GaGeSe [R-3m] was studied in r2SCAN+D4, where its density ρ equals 5.10 g/cc and its signed distance to the hull of all other phases (positive above) equals 8 meV/atom.
Within LDA, Al2Pd [Fm-3m] is found to have a density ρ of 5.35 g/cc and an electronic density of states at the Fermi level N(EF) of 0.38 per eV per atom.
Within r2SCAN+rVV10, Bi13As2 [P-3m1] is found to have a density ρ of 9.69 g/cc, a signed distance to the hull of all other phases (positive above) of 79 meV/atom, a crystal binding energy relative to isolated atoms of 2.55 eV atom⁻¹ and an electronic density of states at the Fermi level N(EF) of 0.50 per eV per atom.
Ti6ON5 [C2/m] was studied in r²SCAN, where its density ρ equals 5.41 g/cc, its signed distance to the hull of all other phases (positive above) equals 3 meV/atom, its crystal binding energy relative to isolated atoms equals 6.66 eV atom⁻¹ and its electronic density of states at the Fermi level N(EF) equals 0.49 per eV per atom.
glassy Co51B25Cr16Al8 was studied in r²SCAN (remark: a learned potential made the glass), where its density ρ equals 7.197 g/cc, its average atomic coordination equals 12.015, its avg. bond length equals 2.420 Å and its formation energy equals -0.005 eV atom⁻¹.
In2CuPt2Hf3Sb [I-4m2] was studied in r²SCAN, where its density ρ equals 11.90 g/cc, its signed distance to the hull of all other phases (positive above) equals 28 meV/atom and its crystal binding energy relative to isolated atoms equals 5.38 eV atom⁻¹.
Co2Fe3Th [P6/mmm] was studied in r2SCAN+rVV10, where its density ρ equals 9.63 g/cc, its signed distance to the hull of all other phases (positive above) equals 127 meV/atom, its crystal binding energy relative to isolated atoms equals 5.22 eV atom⁻¹ and its electronic density of states at the Fermi level N(EF) equals 0.71 per eV per atom.
ordered CdTe0.25S0.75 [Pmn2_1] was studied in r2SCAN+rVV10, where its density ρ equals 5.15 g/cc, its signed distance to the hull of all other phases (positive above) equals 15 meV/atom and its crystal binding energy relative to isolated atoms equals 2.83 eV atom⁻¹.
Al2BeC2 [P6_3/mmc] was studied in r²SCAN, where its density ρ equals 2.85 g/cc, its signed distance to the hull of all other phases (positive above) equals 132 meV/atom and its crystal binding energy relative to isolated atoms equals 5.35 eV atom⁻¹.
Within r2SCAN+rVV10, Ge50Se36Si14 glass (remark: a learned potential made the glass) is found to have a density ρ of 4.52 g/cc.
amorphous Si95Zr5 oxynitride with 40% N was studied in r2SCAN+rVV10 (remark: a learned potential made the glass; the cells have voids), where its density ρ equals 2.61 g/cc.
CuAlSn2P4 [I-42m] was studied in r2SCAN+rVV10, where its density ρ equals 4.30 g/cc and its crystal binding energy relative to isolated atoms equals 3.90 eV atom⁻¹.
Within r²SCAN, Ga37Zn17Nb9Ti9 [Cmmm] (non-spin-polarized) is found to have a density ρ of 7.52 g/cc, a crystal binding energy relative to isolated atoms of 3.52 eV atom⁻¹ and an electronic density of states at the Fermi level N(EF) of 0.255 per eV per atom.
Within PBEsol, Ti2ZnAl [P4/mmm] is found to have a density ρ of 5.11 g/cc, a signed distance to the hull of all other phases (positive above) of -2 meV/atom and an electronic density of states at the Fermi level N(EF) of 0.92 per eV per atom.
Cu2YCaSi4 [Amm2] was studied in r²SCAN, where its density ρ equals 4.47 g/cc.
Within r2SCAN+rVV10, perovskite potassium magnesium hydride is found to have a density ρ of 1.75 g/cc, a signed distance to the hull of all other phases (positive above) of -19 meV/atom and a crystal binding energy relative to isolated atoms of 2.33 eV atom⁻¹.
Se40.6Te37.4As22 glass was studied in a learned potential, where its density ρ equals 4.900 g/cc, its atomic number density equals 30.644 atoms/nm³ and its average coordination number Z equals 2.292.
Co2TeBr2 [I-4m2] was studied in r2SCAN+rVV10, where its density ρ equals 4.96 g/cc, its signed distance to the hull of all other phases (positive above) equals 133 meV/atom and its crystal binding energy relative to isolated atoms equals 3.39 eV atom⁻¹.
La0.92Hf0.08O1.36N0.12 glass was studied in r2SCAN+rVV10 (remark: a learned potential made the glass), where its density ρ equals 6.41 g/cc.
Within r²SCAN, ordered PbZr0.6Ti0.4O3 [Cm] is found to have a density ρ of 7.89 g/cc, a signed distance to the hull of all other phases (positive above) of 31 meV/atom and a crystal binding energy relative to isolated atoms of 5.94 eV atom⁻¹.
Within r²SCAN, V3Fe2Al2 [R-3m] is found to have a density ρ of 5.89 g/cc.
Within r²SCAN, Fe7Co [Im-3m] is found to have a density ρ of 8.09 g/cc, a signed distance to the hull of all other phases (positive above) of 8 meV/atom, a crystal binding energy relative to isolated atoms of 4.73 eV atom⁻¹ and an electronic density of states at the Fermi level N(EF) of 0.74 per eV per atom.
Within r²SCAN, Al2CoFeMnB2 [P2/m] is found to have a density ρ of 5.92 g/cc, a signed distance to the hull of all other phases (positive above) of 23 meV/atom, a crystal binding energy relative to isolated atoms of 4.99 eV atom⁻¹ and an electronic density of states at the Fermi level N(EF) of 0.33 per eV per atom.
NbCu3Te2Se2 [Cmm2] was studied in r2SCAN+rVV10, where its density ρ equals 6.05 g/cc, its signed distance to the hull of all other phases (positive above) equals 2 meV/atom and its crystal binding energy relative to isolated atoms equals 4.15 eV atom⁻¹.
Within r²SCAN, Ti2HfSe6 [C2/m] is found to have a density ρ of 5.683 g/cc, a mean distance to the closest neighbouring atom of 2.539 Å, a unit cell dimension a of 12.64 Å, a b of 4.890 Å, a unit cell dimension c of 8.311 Å and a β angle of the conventional unit cell of 121.7 deg.
Ta3Te2Se4 [P-6m2] was studied in r2SCAN+rVV10, where its density ρ equals 8.33 g/cc.
AuCuSe [C2/c] was studied in r2SCAN+rVV10, where its density ρ equals 9.59 g/cc, its signed distance to the hull of all other phases (positive above) equals 20 meV/atom and its crystal binding energy relative to isolated atoms equals 3.66 eV atom⁻¹.
MnCuNaSe2 [P3m1] was studied in r2SCAN+rVV10, where its density ρ equals 4.90 g/cc, its signed distance to the hull of all other phases (positive above) equals 13 meV/atom and its crystal binding energy relative to isolated atoms equals 3.66 eV atom⁻¹.
Within r2SCAN+rVV10, amorphous Ge35Se36Te29 (remark: a learned potential made the glass) is found to have a density ρ of 4.84 g/cc.
MoSc4N4 [I4/mmm] was studied in r²SCAN, where its density ρ equals 5.03 g/cc, its signed distance to the hull of all other phases (positive above) equals 184 meV/atom, its crystal binding energy relative to isolated atoms equals 6.30 eV atom⁻¹ and its electronic density of states at the Fermi level N(EF) equals 0.16 per eV per atom.
Experimentally, YI3 (R-3) has a density of 4.62 g/cm³ (trigonal) and a cohesive energy of 3.46 eV per atom (heats of formation). Within r2SCAN+rVV10, YI3 [R-3] is found to have a density ρ of 4.62 g/cc, a signed distance to the hull of all other phases (positive above) of -213 meV/atom and a crystal binding energy relative to isolated atoms of 3.80 eV atom⁻¹.
Experimentally, SrO2 (tetragonal, I4/mmm) has a density of 4.78 g/cm³ (298 K). Within r²SCAN, strontium peroxide (SrO2) [C2/c] is found to have a density ρ of 4.42 g/cc, a signed distance to the hull of all other phases (positive above) of 6 meV/atom and a crystal binding energy relative to isolated atoms of 4.58 eV atom⁻¹.